Task: estimate the HSE result for K₁₂SiTe₃F₁₀ in Pmmm.
Answer: magnetic moment 0.00 μB/formula unit

Task: estimate the optB86b-vdW result for tetragonal cerium dicarbide.
Answer: magnetic moment 0.00 μB/formula unit